First-principles data

Q: What does r2SCAN give for MgIr2Al2 (P4/mbm)?
A: The Mg-site V_zz is 0.71 ×10²¹ V/m², the asymmetry parameter of the electric field gradient at Mg is 0.00, the modulus of the magnesium nuclear quadrupole coupling e²Qq/h is 3.42 MHz, the maximum magnesium nuclear quadrupole resonance (NQR) frequency is 1.03 MHz, the Al-site V_zz is -1.57 ×10²¹ V/m² and the asymmetry parameter of the electric field gradient at Al is 0.29.

Q: What does r²SCAN+rVV10 give for Cs2BeGeTe4 (Fddd, orthorhombic)?
A: The Cs-site V_zz is 4.88 ×10²¹ V/m², the asymmetry parameter of the electric field gradient at Cs is 0.45, the modulus of the cesium nuclear quadrupole coupling e²Qq/h is 0.404 MHz, the maximum cesium nuclear quadrupole resonance (NQR) frequency is 0.085 MHz, the Be-site V_zz is -0.039 ×10²¹ V/m² and the asymmetry parameter of the electric field gradient at Be is 0.47.

Q: What does r2SCAN give for Mg2Ag4In3 (R-3m, rhombohedral)?
A: The Mg-site V_zz is 1.15 ×10²¹ V/m², the asymmetry parameter of the electric field gradient at Mg is 0.00, the modulus of the magnesium nuclear quadrupole coupling e²Qq/h is 5.52 MHz and the maximum magnesium nuclear quadrupole resonance (NQR) frequency is 1.65 MHz.

Task: estimate the r2SCAN result for Y12Co6Bi (Im-3, cubic).
Answer: Y-site V_zz -5.58 ×10²¹ V/m², asymmetry parameter of the electric field gradient at Y 0.24, Co-site V_zz 6.18 ×10²¹ V/m², asymmetry parameter of the electric field gradient at Co 0.95, modulus of the cobalt nuclear quadrupole coupling e²Qq/h 62.7 MHz and maximum cobalt nuclear quadrupole resonance (NQR) frequency 12.2 MHz

Q: What does r2SCAN give for Ca2RuAgN (P4/mmm, tetragonal)?
A: The Ca-site V_zz is -3.96 ×10²¹ V/m², the asymmetry parameter of the electric field gradient at Ca is 0.69, the modulus of the calcium nuclear quadrupole coupling e²Qq/h is 3.91 MHz, the maximum calcium nuclear quadrupole resonance (NQR) frequency is 0.794 MHz, the Ru-site V_zz is -22.0 ×10²¹ V/m² and the asymmetry parameter of the electric field gradient at Ru is 0.00.

Task: estimate the r2SCAN result for TiMnCu4In2 (P4/mmm).
Answer: Ti-site V_zz -1.19 ×10²¹ V/m², asymmetry parameter of the electric field gradient at Ti 0.00, modulus of the titanium nuclear quadrupole coupling e²Qq/h 7.09 MHz, maximum titanium nuclear quadrupole resonance (NQR) frequency 1.52 MHz, Mn-site V_zz 0.35 ×10²¹ V/m² and asymmetry parameter of the electric field gradient at Mn 0.00

Q: What does r2SCAN give for V2Fe5 (I4/mmm, tetragonal)?
A: The V-site V_zz is 2.24 ×10²¹ V/m², the asymmetry parameter of the electric field gradient at V is 0.00, the modulus of the vanadium nuclear quadrupole coupling e²Qq/h is 2.81 MHz and the maximum vanadium nuclear quadrupole resonance (NQR) frequency is 0.603 MHz.

Q: What does r2SCAN give for Y2Pd14B5 (I4_1/amd, tetragonal)?
A: The Y-site V_zz is -3.68 ×10²¹ V/m² and the asymmetry parameter of the electric field gradient at Y is 0.31.

Task: estimate the r²SCAN+rVV10 result for La6TcBr10 (P-1, triclinic).
Answer: Tc-site V_zz 2.21 ×10²¹ V/m², asymmetry parameter of the electric field gradient at Tc 0.55, modulus of the technetium nuclear quadrupole coupling e²Qq/h 6.89 MHz and maximum technetium nuclear quadrupole resonance (NQR) frequency 1.12 MHz

Q: What does r2SCAN give for CaCu4Al (Cmmm)?
A: The Ca-site V_zz is 2.31 ×10²¹ V/m², the asymmetry parameter of the electric field gradient at Ca is 0.23, the modulus of the calcium nuclear quadrupole coupling e²Qq/h is 2.28 MHz, the maximum calcium nuclear quadrupole resonance (NQR) frequency is 0.485 MHz, the Al-site V_zz is 1.71 ×10²¹ V/m² and the asymmetry parameter of the electric field gradient at Al is 0.16.

Q: What does r²SCAN+rVV10 give for SrAgMnTe3 (P21/m)?
A: The Ag-site V_zz is 1.01 ×10²¹ V/m², the asymmetry parameter of the electric field gradient at Ag is 0.54, the Sr-site V_zz is 2.35 ×10²¹ V/m², the asymmetry parameter of the electric field gradient at Sr is 0.83, the modulus of the strontium nuclear quadrupole coupling e²Qq/h is 17.3 MHz and the maximum strontium nuclear quadrupole resonance (NQR) frequency is 2.72 MHz.

Q: What does r2SCAN give for Hf2Cu3Ga (Fmmm)?
A: The Ga-site V_zz is 9.78 ×10²¹ V/m², the asymmetry parameter of the electric field gradient at Ga is 0.03, the modulus of the gallium nuclear quadrupole coupling e²Qq/h is 40.4 MHz and the maximum gallium nuclear quadrupole resonance (NQR) frequency is 20.2 MHz.

Q: What does r²SCAN+U give for SrFeIrO6 (P312, trigonal)?
A: The Sr-site V_zz is -5.78 ×10²¹ V/m², the asymmetry parameter of the electric field gradient at Sr is 0.13, the modulus of the strontium nuclear quadrupole coupling e²Qq/h is 42.6 MHz, the maximum strontium nuclear quadrupole resonance (NQR) frequency is 7.10 MHz and the Fe-site V_zz is -1.36 ×10²¹ V/m².

Q: What does r2SCAN give for Sr6ScAl(BO3)6 (R-3, rhombohedral)?
A: The B-site V_zz is 2.70 ×10²¹ V/m², the asymmetry parameter of the electric field gradient at B is 0.17, the modulus of the boron nuclear quadrupole coupling e²Qq/h is 2.65 MHz and the maximum boron nuclear quadrupole resonance (NQR) frequency is 1.33 MHz.

Q: What does r²SCAN+rVV10 give for Rb4Ag2BiSb (Amm2, orthorhombic)?
A: The Ag-site V_zz is -19.2 ×10²¹ V/m², the asymmetry parameter of the electric field gradient at Ag is 0.07, the Bi-site V_zz is -22.4 ×10²¹ V/m², the asymmetry parameter of the electric field gradient at Bi is 0.80, the modulus of the bismuth nuclear quadrupole coupling e²Qq/h is 228 MHz and the maximum bismuth nuclear quadrupole resonance (NQR) frequency is 36.0 MHz.

Q: What does r2SCAN give for NbVCr (Imma)?
A: The Nb-site V_zz is 1.28 ×10²¹ V/m², the asymmetry parameter of the electric field gradient at Nb is 0.79, the modulus of the niobium nuclear quadrupole coupling e²Qq/h is 9.90 MHz, the maximum niobium nuclear quadrupole resonance (NQR) frequency is 1.56 MHz, the V-site V_zz is 0.46 ×10²¹ V/m² and the asymmetry parameter of the electric field gradient at V is 0.98.